With DFT (PBE), we obtain for cubic YMgTl2 [Fm-3m] a volume of the conventional unit cell of 416.5 Å³ and a number of formula units Z of 4.
Calculations on tetragonal Mg3Be4Ti2N6 [I4/mmm] with DFT (r2SCAN) yield a volume of the conventional unit cell of 303.9 Å³, a number of formula units Z of 2 and a volume per atom of 10.13 Å³.
Calculations on rhombohedral SbGaBr6 [R-3] with SevenNet-0 (machine-learned potential) yield a volume of the conventional unit cell (hexagonal axes, Z = 3) of 770.7 Å³ and a volume per atom of 32.11 Å³.
With DFT (PBEsol), we obtain for rhombohedral ordered MgS0.8Te0.2 [R3m] a volume of the conventional unit cell (hexagonal axes) of 733.4 Å³ and a number of atoms in the cell of 30.
With DFT (r2SCAN), we obtain for tetragonal Rh4Co [I4/m] a volume of the conventional unit cell of 133.3 Å³ and a number of atoms in the cell of 10.
With DFT (PBE), we obtain for hexagonal CaMo2B6 [P6/mmm] a volume of the conventional unit cell of 86.94 Å³, a number of atoms in the cell of 9 and a volume per atom of 9.660 Å³.
Calculations on monoclinic TlTi5Se8 [C2/m] with DFT (r2SCAN) yield a volume of the conventional unit cell (28 atoms) of 609.3 Å³ and a volume per atom of 21.76 Å³.
Calculations on La2PtTe [R-3m] with DFT-LDA yield a volume of the conventional unit cell (hexagonal axes) of 350.0 Å³ and a number of formula units Z of 3.
Calculations on Sr2TlN [Cmcm] with rev-vdW-DF2 yield a volume of the conventional unit cell of 415.8 Å³, a number of formula units Z of 4 and a volume per atom of 25.99 Å³.
With DFT (r2SCAN), we obtain for orthorhombic SrZrNSF [Pmmn] a volume of the conventional unit cell of 177.0 Å³ and a number of atoms in the cell of 10.
With optB88-vdW, we obtain for cubic uranium trialuminide [Pm-3m] a volume of the conventional unit cell of 78.84 Å³ and a number of atoms in the cell of 4.
With PET-MAD-S 1.6 (machine-learned potential), we obtain for trigonal GaAl2P3 [P3m1] a volume of the conventional unit cell of 122.6 Å³ and a number of atoms in the cell of 6.
Calculations on rhombohedral AsOF [R-3m] with N12 yield a volume of the conventional unit cell (hexagonal axes) of 226.2 Å³ and a number of formula units Z of 6.
Calculations on TiSn2SiO8 [C2/m] with optB88-vdW yield a volume of the conventional unit cell of 264.3 Å³, a number of formula units Z of 2 and a volume per atom of 11.01 Å³.
Calculations on Zr2Au4Mg3 [P-3m1] with PET-MAD-S 1.6 (machine-learned potential) yield a volume of the conventional unit cell of 173.3 Å³, a number of formula units Z of 1 and a volume per atom of 19.26 Å³.
Calculations on tetragonal AuSn2In [P4/mmm] with PET-OMAD-S (machine-learned potential) yield a volume of the conventional unit cell (Z = 1) of 93.58 Å³.
With DFT (PBE), we obtain for orthorhombic Cr3GeC [Cmcm] a volume of the conventional unit cell (20 atoms) of 228.2 Å³.
With revTPSS, we obtain for tetragonal TiHg [P4/mmm] a volume of the conventional unit cell (2 atoms) of 36.36 Å³.
Calculations on hexagonal HfTaN2 [P6_3/mmc] with DFT (r2SCAN) yield a volume of the conventional unit cell (8 atoms) of 88.38 Å³.
With DFT (r2SCAN), we obtain for antiperovskite Ni3GaC a volume of the conventional unit cell of 52.54 Å³ and a number of formula units Z of 1.
With DFT (r2SCAN), we obtain for Ag2Te2S [C2/m] a volume of the conventional unit cell (Z = 4) of 546.5 Å³.
Calculations on monoclinic Sr4Ni4Sn2Si3Ge3 [Cm] with SevenNet-0 (machine-learned potential) yield a volume of the conventional unit cell of 661.3 Å³ and a number of formula units Z of 2.
With AM05, we obtain for orthorhombic NbWPd2 [Pmmm] a volume of the conventional unit cell (4 atoms) of 60.82 Å³.
Calculations on TaIrSi [Pnma] with PET-OMat-S (machine-learned potential) yield a volume of the conventional unit cell (Z = 4) of 179.3 Å³.
Calculations on tetragonal CuSnO2 [P4mm] with PBE+D3(BJ) yield a volume of the conventional unit cell (4 atoms) of 61.23 Å³.
With DFT (PBE), we obtain for tetragonal TaVO5 [I4mm] a volume of the conventional unit cell (14 atoms) of 240.7 Å³ and a volume per atom of 17.19 Å³.
Calculations on MgTiIr2 [Fm-3m] with DFT-LDA yield a volume of the conventional unit cell of 224.5 Å³ and a number of atoms in the cell of 16.
Calculations on orthorhombic ZrPtAg2 [Cmcm] with MACE-MPA-0 (machine-learned potential) yield a volume of the conventional unit cell of 290.9 Å³ and a number of atoms in the cell of 16.
With SevenNet-l3i5 (machine-learned potential), we obtain for cubic BTO [Pm-3m] a volume of the conventional unit cell (Z = 1) of 65.68 Å³.
Calculations on hexagonal LaRhIn [P-62m] with r2SCANh yield a volume of the conventional unit cell of 208.3 Å³, a number of atoms in the cell of 9 and a volume per atom of 23.15 Å³.
With DFT (r2SCAN), we obtain for monoclinic ordered CsI1.5Br0.5 [Cm] a volume of the conventional unit cell of 663.9 Å³, a number of atoms in the cell of 12 and a volume per atom of 55.33 Å³.
Calculations on hexagonal BaTl2 [P6_3/mmc] with DFT-LDA yield a volume of the conventional unit cell (Z = 2) of 192.2 Å³.